Calculated properties

Stillinger-Weber (force field) run on Zn4SSe3 in Pm finished: energy relative to the Pmn21 ordering = 2.336 meV per atom